Computed values

formula & symmetry & functional & result \\
\hline
triclinic AgPdCl$_4$ & P$\bar{1}$, no. 2 & r2SCAN+rVV10 & unit cell volume 277.3 Å³; number of atoms in the cell 12 \\
cubic Co$_{20}$Al$_3$B$_6$ & Fm$\bar{3}$m, no. 225 & DFT (r2SCAN) & unit cell volume 1124 Å³; number of atoms in the cell 116 \\
monoclinic Ca$_2$HfNbN$_4$ & P2/m, no. 10 & DFT (r2SCAN) & unit cell volume 100.0 Å³; number of formula units Z 1 \\
trigonal Sc$_2$InAlN$_4$ & P3m1, no. 156 & DFT (PBE) & unit cell volume 111.4 Å³; number of atoms in the cell 8 \\